First-principles data

Q: What does DFT-r2SCAN give for the nickel vanadium oxide NiV2O4 (Imma, orthorhombic)?
A: The unit cell volume is 289.2 Å³ and the number of atoms in the cell is 28.

Q: What does MACE-MPA-0 (machine-learned potential) give for the hafnium tantalum oxide HfTaO4 (R-3m, rhombohedral)?
A: The unit cell volume (hexagonal axes) is 191.4 Å³ and the number of atoms in the cell is 18.

Task: estimate the PET-OMat-S (machine-learned potential) result for the strontium ruthenium copper silicide SrRuCuSi2 (I-4m2, tetragonal).
Answer: unit cell volume (Z = 2) 179.2 Å³

Q: What does PET-OMat-S (machine-learned potential) give for lacunar spinel V4GeS8?
A: The unit cell volume is 910.5 Å³ and the number of formula units Z is 4.

Q: What does DFT-PBE give for Zn3PI3 (R3m, rhombohedral)?
A: The unit cell volume (hexagonal axes, Z = 3) is 658.6 Å³ and the volume per atom is 31.36 Å³.

Task: estimate the DFT-PBEsol result for YB6 (Pm-3m).
Answer: unit cell volume (Z = 1) 67.67 Å³ and volume per atom 9.667 Å³

Task: estimate the DFT-r2SCAN result for AlB2-type yttrium diboride (P6/mmm, hexagonal).
Answer: unit cell volume 36.45 Å³ and number of formula units Z 1

Q: What does SG4 give for Pt3Ir2Al (Cmmm)?
A: The unit cell volume (Z = 4) is 345.9 Å³.

Task: estimate the DFT-r2SCAN result for Hf2AlC MAX phase.
Answer: unit cell volume 132.4 Å³ and number of atoms in the cell 8

Task: estimate the SCAN+rVV10 result for the Ti-Ru-Ag-Al compound Ti2RuAgAl2 (P-6m2, hexagonal).
Answer: unit cell volume (6 atoms) 90.69 Å³

Q: What does r2SCAN+rVV10 give for alpha-zirconium monosilicide (Pnma, orthorhombic)?
A: The unit cell volume (8 atoms) is 140.5 Å³ and the volume per atom is 17.56 Å³.

Q: What does DFT-HSE06 give for chlorine (Cmce, orthorhombic)?
A: The unit cell volume is 292.4 Å³ and the number of atoms in the cell is 8.